Crystal; Symmetry; Theory; Remark; Intrinsic S at T = 300 K (DOS scattering model) [uV/K]; Intrinsic S at T = 600 K (DOS scattering model) [uV/K]; Intrinsic S at T = 900 K (DOS scattering model) [uV/K]
Ga3AsTeSe2; Cm; r2SCAN + spin-orbit coupling; The undoped crystal's own electrons and holes change the coefficient by 10 μV/K or more up to 10¹⁸ per cm³ at 600 K and up to 10¹⁹ at 900 K, and the second set's often at heavier doping and lower temperature too. Those values, of which some even have their sign reversed, hang on the gap, and on giving electrons and holes the same relaxation time. r2SCAN usually makes a gap too narrow. HSE06 gives these bands a gap of 0.85 eV; -704; -362; -245